Calculations on AgO₈W₂Y (No. 12) with r2SCAN meta-GGA yield a highest polar longitudinal frequency of 961 cm-1.
With r2SCAN meta-GGA, we obtain for GeO₅Sc₂ (No. 15) a highest polar longitudinal frequency of 871 cm-1.